DFT results

Q: What does DFT-r2SCAN give for AlCu5Ni2 (space group P4/mmm, No. 123)?
A: The formation energy is -0.15 eV per atom.

Q: What does r2SCAN with HSE06 band edges give for the Er_Zn defect in Zn8TeSe7 (space group F-43m, No. 216) (at (0.62, 0.62, 0.62), Wyckoff 16e, for the growth condition that minimizes the defect's E_f) (remark: further charges may be stable)?
A: The formation energy with Fermi level at valence band top (charge +1) is -0.16 eV and the formation energy with Fermi level at valence band top (charge 0) is 1.95 eV.